According to GGA-PBEsol, MgCaSr<sub>2</sub>Cl<sub>8</sub> [Cmmm, no. 65] (+1% (100) biaxial strain) has a volume of 28.8 Å³/atom.

According to SevenNet-0+D3(BJ) (machine-learned potential), ZnBa<sub>3</sub>Se<sub>4</sub> [R-3c, no. 167] ([0001] axis strained uniaxially by -0.8%) has a volume of 32.0 Å³/atom.